iron tetrapolyvanadate [P2₁/c] / r2SCAN+U / energy above the ground-state hull 0.0 meV atom⁻¹ / volumetric mass density 3.10 g/cc; vs experiment: Fe2V4O13 (phase not stated): density 3.12 g/cm³ (crystalline phase)
1T-titanium(IV) sulfide / r2SCAN+rVV10 (remark: without LO-TO splitting) / highest optical phonon frequency at Γ 377 cm^-1